Calculated properties

[r2SCAN with independent particles and HSE06's gap, at 589 nm] Si₂O₃ in R-3c, No. 167, gap: HSE06, wavelength: 589, thickness: 500: index of refraction at λ = 589 nm (if hν is below the direct bandgap) = 1.63, optical birefringence at λ = 589 nm (provided ħω is below the direct bandgap) = 0.024